Calculations on Ba2MgWO6 [Fm-3m] (temperature: 300) with Boltzmann equation in PET-MAD, on a structure that the potential relaxed and DFT didn't yield a ratio of coherences' conductivity κ_C to total lattice thermal conductivity at 300 K (Boltzmann equation, machine-learned force field) of 3.56 %, a fraction of the scattering of heat-carrying phonons arising from four-phonon (4ph) processes at 300 K in a Boltzmann transport calculation with a machine learning interatomic potential (MLIP) of 4.5 %, a Λ at κ_cum/κ_L = 0.5 (MLP-based phonon BTE, 300 K) of 39.1 nm, a phonon thermal conductivity along a at 300 K from the BTE with MLIP force constants of 8.40 W m⁻¹ K⁻¹, a b-axis lattice thermal conductivity at 300 K (machine-learned interatomic potential, phonon BTE) of 8.40 W m⁻¹ K⁻¹ and a κ_L,c(300 K) from MLIP + phonon BTE of 8.40 W m⁻¹ K⁻¹.

Calculations on As2 Mg3 [I41/acd] (temperature: 300) with Boltzmann equation in PET-MAD, on a structure that the potential relaxed and DFT didn't yield a ratio of coherences' conductivity κ_C to total lattice thermal conductivity at 300 K (Boltzmann equation, machine-learned force field) of 13.74 %, a fraction of the scattering of heat-carrying phonons arising from four-phonon (4ph) processes at 300 K in a Boltzmann transport calculation with a machine learning interatomic potential (MLIP) of 4.4 %, a Λ at κ_cum/κ_L = 0.5 (MLP-based phonon BTE, 300 K) of 109.6 nm, a phonon thermal conductivity along a at 300 K from the BTE with MLIP force constants of 3.19 W m⁻¹ K⁻¹, a b-axis lattice thermal conductivity at 300 K (machine-learned interatomic potential, phonon BTE) of 3.19 W m⁻¹ K⁻¹ and a κ_L,c(300 K) from MLIP + phonon BTE of 2.66 W m⁻¹ K⁻¹.